{"formula": "hafnium copper silicide (Hf2CuSi4)", "sg": "Cmcm", "case": "(041) facet", "xc": "r2SCAN+rVV10", "specific surface energy [J/m2]": 2.02}
{"formula": "Te2Se", "case": "sheet, two layers, turned 180°, Te over Te", "xc": "r2SCAN+D3(BJ)", "bilayer binding energy [J/m2]": 0.328}
{"formula": "calcium aluminum oxide (Ca12Al14O33)", "sg": "I-4", "case": "conduction electrons", "xc": "HSE06+SOC", "Seebeck coefficient S at T = 300 K and doping concentration 1e+18 cm⁻³ [μV/K]": -411, "Seebeck coefficient S at T = 300 K and doping concentration 1e+19 cm⁻³ [μV/K]": -220, "Seebeck coefficient S at T = 300 K and doping concentration 1e+20 cm⁻³ [μV/K]": -71}
{"formula": "InWO4", "sg": "Cmmm", "xc": "r2SCAN+U and HSE06", "electronic dielectric constant": 4.77, "ε_ion": 19.6, "refractive index": 2.18, "optical anisotropy Δn": 0.285, "normal-incidence reflectance below the band gap": 0.138, "electronic polarizability volume [Å³ per formula unit]": 9.66}
{"formula": "CoNi5Rh4", "sg": "C2/m", "xc": "r2SCAN", "mean atoms-in-molecules (AIM) basin volume for Co [Å3]": 10.3, "mean atoms-in-molecules (AIM) basin volume for Ni [Å3]": 10.6, "mean atoms-in-molecules (AIM) basin volume for Rh [Å3]": 14.5}
{"formula": "InGeTe3", "sg": "R-3", "xc": "r2SCAN+rVV10", "hull distance [meV atom⁻¹]": 0.0, "E_coh [eV per atom]": 3.11, "volumetric mass density [g/cm3]": 5.95, "ΔHf (incl. SOC) [eV per atom]": -0.262}
{"formula": "lithium copper zirconium selenide (LiCuZrSe3)", "sg": "P2_1/m", "xc": "r2SCAN", "average Bader charge of Li [e]": 0.92, "average Bader charge of Cu [e]": 0.28, "average Bader charge of Zr [e]": 2.01, "average Bader charge of Se [e]": -1.07}
{"formula": "Y-Sc-Sn compound Y5Sc5Sn6", "sg": "Amm2", "xc": "r2SCAN", "net magnetization [μB/atom]": 0.08}